Computed values

In4PdYb (space group Cmcm, #63) by r2SCAN meta-GGA => C11 103 GPa, C12 37.8 GPa, C13 58.1 GPa, C22 126 GPa, C23 49.6 GPa, C33 77.7 GPa
monoclinic ZrLi2O3 (space group C2/c, #15) by r2SCAN meta-GGA => C44 51.0 GPa, C55 59.1 GPa, C66 60.3 GPa, C15 44.9 GPa, C25 -8.2 GPa, C35 16.3 GPa
MoCu2Se4 (space group I-42m, #121) by r²SCAN+rVV10 and r²SCAN => C11 100 GPa, C12 15.1 GPa, C13 12.6 GPa, C33 30.6 GPa, C44 12.3 GPa, C66 23.3 GPa
PtPdSr (space group Imma, #74) by r2SCAN meta-GGA => C11 191 GPa, C12 70.3 GPa, C13 87.1 GPa, C22 161 GPa, C23 86.9 GPa, C33 155 GPa